DFT results

| compound | space group | method | absolute ratio of negative- to positive-Grüneisen mode contributions to thermal expansion at 300 K, calculated with r²SCAN [%] | αV/3 at 300 K (r2SCAN, full QHA) [10⁻⁶/K] |
|---|---|---|---|---|
| NbPd2 | Immm | DFT-r2SCAN | 0.00 | 10.2 |
| antiperovskite Sc₃AlC | Pm3̄m, No. 221 | DFT-r2SCAN | 0.00 | 7.6 |